SevenNet-0 (machine-learned potential) run on FePt [P-6m2, No. 187] finished: cell volume (2 atoms) = 28.27 Å³, volume per atom = 14.14 Å³
LAK run on Pb3Po4Sr [Pm-3m, No. 221] finished: cell volume (8 atoms) = 326.3 Å³, volume per atom = 40.79 Å³
AM05 run on IrPt3Si2 [P-4m2, No. 115] finished: unit-cell volume = 89.55 Å³, number of atoms in the cell = 6
PBE+D3 run on BaS2 [C2/c] finished: unit cell volume (12 atoms) = 353.1 Å³
r2SCAN run on Al5CoLu [P4/mmm, No. 123] finished: unit cell volume = 115.3 Å³, number of atoms in the cell = 7, volume per atom = 16.47 Å³
PET-OMAD-S (machine-learned potential) run on Ga4In8P3Sb9 [Fmm2, No. 42] finished: unit-cell volume = 2877 Å³, number of atoms in the cell = 96
WC run on Mo2Si6Zr [C222, No. 21] finished: volume of the conventional unit cell = 256.8 Å³, number of atoms in the cell = 18
SevenNet-l3i5 (machine-learned potential) run on AgF6GeRb [P3m1, No. 156] finished: unit cell volume (Z = 1) = 153.7 Å³, volume per atom = 17.08 Å³
r2SCAN run on AuMoRu [Fmm2, No. 42] finished: volume of the conventional unit cell (Z = 4) = 188.3 Å³
r2SCAN run on MgGeN2 [R3m] finished: cell volume V (hexagonal axes) = 143.2 Å³, number of formula units Z = 3, volume per atom = 11.94 Å³
AM05 run on In3PS3 [Cm] finished: unit cell volume (14 atoms) = 379.4 Å³, volume per atom = 27.10 Å³
r2SCAN run on C12WZr11 [C2/m, No. 12] finished: volume of the conventional unit cell = 613.0 Å³, number of formula units Z = 2, volume per atom = 12.77 Å³
vdW-DF-C09 run on InAlPSb [Pmm2] finished: volume of the unit cell (8 atoms) = 218.5 Å³
r2SCAN+rVV10 run on Pb2LaUS6 [R3] finished: cell volume V (hexagonal axes) = 837.6 Å³, number of formula units Z = 3
CHGNet 0.3.0+D3(BJ) (machine-learned potential) run on BGaNP [P-6m2, No. 187] finished: cell volume = 59.75 Å³, number of formula units Z = 1
r2SCAN run on AlGaHgLi2S5 [C2, No. 5] finished: unit cell volume (40 atoms) = 841.2 Å³